Simulation summary

Compound, Space group, Theory, Result
Al4MgSr, No. 191, r2SCAN meta-GGA, unit-cell volume (Z = 1) 134.7 Å³
α-Sn, Fd-3m, DFT (PBEsol), unit-cell volume 280.6 Å³; number of atoms in the cell 8